{"formula": "Fe3NiAs8", "sg": "P2/m, #10", "xc": "r²SCAN", "Js [T]": 0.003, "DOS spin polarization at EF [%]": 49}
{"formula": "NaEuCu2F8", "sg": "I422, #97", "xc": "r²SCAN", "Js [T]": 0.62}
{"formula": "Ba2SrAlGe2", "sg": "Ibam, #72", "xc": "r²SCAN", "Js [T]": 0.057, "DOS spin polarization at EF [%]": 86}
{"formula": "K3NpO2F5", "sg": "I41/amd", "xc": "r²SCAN", "Js [T]": 0.061}